Simulation summary

Formula; Symmetry; Case; Functional; Density of states within about 0.2 eV of the Fermi level [states/eV per atom]
(101̄0)-oriented SrAgCu₂Sb₂ surface; P3̄m1, no. 164; 11.4 Å film; SOGGA; 0.456